compound; symmetry; theory; result
tetragonal Ag2AuSn; I-4m2; r²SCAN; "conventional cell volume (8 atoms) 151.5 Å³; volume per atom 18.94 Å³"
tetragonal Pd2InHf; P4/mmm; TPSS; "volume of the unit cell 72.11 Å³; number of formula units Z 1"
monoclinic Nb3Mo4; C2/m; GGA-PBEsol; "unit cell volume 225.9 Å³; number of atoms in the cell 14"
orthorhombic W2NbGe2Si4; Fmm2; rSCAN; "volume of the unit cell 516.0 Å³; number of atoms in the cell 36"
monoclinic Ga3Al2AsN2P2; Cm; GGA-PBEsol; "unit-cell volume 327.0 Å³; number of atoms in the cell 20"
BaY2S4; Cmcm; r²SCAN; "unit cell volume (28 atoms) 727.2 Å³; volume per atom 25.97 Å³"
orthorhombic SiS2; -; r2SCAN+D3(BJ); unit cell volume (12 atoms) 289.6 Å³
trigonal Mg2STe; P3m1; SevenNet-0 (machine-learned potential); "cell volume V 227.0 Å³; number of formula units Z 2"